DFT results

Within DFT (r2SCAN), monoclinic K2AgF4 is found to have a shear modulus of 14.6 GPa, a Young's modulus of 38.4 GPa, a Poisson ratio of 0.32, a density of 3.59 g/cm³, a hydrostatic bulk modulus of 33.8 GPa and a universal anisotropy index of 0.48. MgCdTe2 (I-42d) was studied in r2SCAN+rVV10, where its shear modulus equals 13.2 GPa, its Young's modulus equals 35.8 GPa, its Poisson ratio equals 0.35, its density equals 4.79 g/cm³, its hydrostatic bulk modulus equals 40.4 GPa and its universal anisotropy index equals 1.0.